Compound; Space group; Functional; Energy of formation [eV per atom]
V8Au; I4/mmm; HSE06 hybrid DFT; -0.07